{"formula": "Sr2AgSn3", "sg": "Cm", "xc": "DFT-r2SCAN", "4d-projected local density of states at the Fermi level per eV per strontium atom": 0.44, "4d-projected local density of states at the Fermi level per eV per silver atom": 0.048, "5s-projected local density of states at the Fermi level per eV per tin atom": 0.088, "5p-projected local density of states at the Fermi level per eV per tin atom": 0.45}
{"formula": "cubic Zr2CoRu", "sg": "Fm-3m", "xc": "DFT-r2SCAN", "4d-projected local density of states at the Fermi level per eV per zirconium atom": 0.46, "3d-projected local density of states at the Fermi level per eV per cobalt atom": 0.18, "4d-projected local density of states at the Fermi level per eV per ruthenium atom": 0.18}